Si6Tc7U4 [Im-3m] was studied in r2SCAN, where its ΔEf equals -0.60 eV atom⁻¹.
Within PBEsol, GeHSr [Cmcm] is found to have a logarithmically averaged phonon energy ħω_log of 12.7 meV, a λL (clean limit) of 65 nm, a ξ_clean of 703 nm and a λ × mean-squared phonon energy of 352 meV².